Crystal  Symmetry  System  Method  Remark  Result
a-(HfO₂)₀.₄₈₂(ZrO₂)₀.₃₁₃(Al₂O₃)₀.₁₀₈(Ta₂O₅)₀.₀₉₆  -  -  r2SCAN meta-GGA  a learned potential made the glass  static dielectric constant 18.903
zinc-blende InSb  F-43m  -  r2SCAN with spin–orbit coupling  The undoped crystal's own electrons and holes change the coefficient by 10 μV/K or more up to 10¹⁹ per cm³ at 300 K, up to 10¹⁹ at 600 K and up to 10¹⁹ at 900 K, and the second set's often at heavier doping and lower temperature too. Those values, of which some even have their sign reversed, hang on the gap, and on giving electrons and holes the same relaxation time. r2SCAN can close a real gap. HSE06 gives these bands a gap of 0.12 eV  undoped Seebeck coefficient (300 K) -66 μV/K; undoped Seebeck coefficient (600 K) -64 μV/K; undoped Seebeck coefficient (900 K) -80 μV/K
I4/mmm MoSi₂(001)/Pmn2₁ Cu₂HgSiS₄(110)  -  -  r2SCAN+rVV10  this method failed a lab check: work of separation  work of separation 1.09 J/m²
BaCo(SeO₄)₂  R-3  -  r2SCAN+U  -  gap slope with pressure 1.8 meV/GPa; computed gap slope with log volume -0.09 eV; computed least direct gap slope with log volume 0.44 eV; log moment slope with log volume -0.01; hydrostatic bulk modulus 51.9 GPa
Sc4RhZn3  P4/mmm  -  r2SCAN meta-GGA  -  mean Bader charge (Sc) 1.49 e; mean Bader charge (Rh) -1.83 e; mean Bader charge (Zn) -1.37 e
NbCo4Pt  F-43m  +1.5% biaxial strain in the (001) plane  DFT-LDA  -  energy relative to the unstrained cell 7.325 meV/atom; mean in-plane stress, positive in tension 6.273 GPa
Mn₂Pt₉As  P4/mmm  -  r2SCAN meta-GGA  -  volume 15 Å³/atom
cubic Cs₂AgBiBr₆  -  +2.4% biaxial strain in the (001) plane, other dimensions held  SCAN  -  mean electron mass 0.29 m_e
Ag2Ga2Te3S  C2  electrons  HSE06 with spin–orbit coupling  -  Seebeck coefficient at 900 K (doping 1e+18 per cm³) -385 μV/K; Seebeck coefficient at 900 K (doping 1e+19 per cm³) -201 μV/K; Seebeck coefficient at 900 K (doping 1e+20 per cm³) -93 μV/K
Rb₂AuH  R-3m  -  r2SCAN meta-GGA  doubtful  mean electron mass 0.38 m_e
Y₅Al₂Bi  I4/mcm  -  r2SCAN meta-GGA  -  mean Bader basin volume (Y) 20.6 Å³; mean Bader basin volume (Al) 36.3 Å³; mean Bader basin volume (Bi) 44.9 Å³
Sc₅Ir₂Bi  I4/mcm  -  r2SCAN meta-GGA  -  energy of formation -0.8 eV/atom